Simulation summary

With PBEsol+DMFT, we obtain for Hf2VS4Te2 in C2/m an electronic specific heat coefficient of 47.331 mJ/(mol K²).

With r2SCAN, harmonic, at constant volume, we obtain for PtSnO4 in I41md a harmonic heat capacity CV at 298 K (r2SCAN) of 108.0 J/(mol K).